| Crystal | Space group | Functional | Result |
|---|---|---|---|
| rhombohedral silver bismuth sulfide | R3m, No. 160 | PBEsol | unit cell volume (hexagonal axes) 311.7 Å³; number of formula units Z 3 |
| Sn5Ge3Si2 | Cm | PBEsol | cell volume 557.1 Å³; number of atoms in the cell 20; volume per atom 27.86 Å³ |
| In3GaN4 | C2/m | GFN1-xTB (tight binding) | unit cell volume 428.6 Å³; number of formula units Z 4 |
| monoclinic nickel tungstate | P2/c, No. 13 | RPBE | volume of the unit cell (Z = 2) 135.0 Å³ |
| orthorhombic samarium aluminate | - | r2SCAN+D4 | volume of the conventional unit cell 207.4 Å³; number of formula units Z 4 |
| rhombohedral perovskite lanthanum gallate | - | CHGNet 0.3.0 (machine-learned potential) | cell volume (hexagonal axes) 364.8 Å³; number of formula units Z 6 |
| rhombohedral Sn2SrAs2 | R-3m, No. 166 | rev-vdW-DF2 | unit cell volume (hexagonal axes, 15 atoms) 421.5 Å³ |
| monoclinic IrCaSr2S6 | P2_1/c, No. 14 | r2SCAN | unit cell volume (20 atoms) 453.2 Å³ |